[DFT (PBEsol)] YTiF6 (space group Fm-3m) (remark: another spin order may be lower): total spin moment per formula unit = 1.00 μB
[r2SCAN+rVV10] Li2CoAlO4 (space group C2/m): total magnetic moment per formula unit = 0.00 μB
[PW91] KAuMnS2 (space group #119) (remark: not the ground state): magnetic moment per formula unit = 5.0 μB
[r2SCAN+rVV10] IrWSe5 (space group #164): total moment μ_tot = 0.00 μB per formula unit
[PBE+U] Ba3CoMnO6 (space group R-3c) (remark: another spin order may be lower): net magnetic moment = 4.00 μB/formula unit
[DFT (r2SCAN)] Na3PtO4 (space group P2/c): total spin moment = 0.00 μB per formula unit
[DFT (PBE)] Fe2NiNO (space group #107) (remark: another spin order may be lower): magnetic moment = 6.89 μB/formula unit
[r2SCAN+rVV10] BeGeN2 (space group #33): magnetic moment = 0.00 μB/formula unit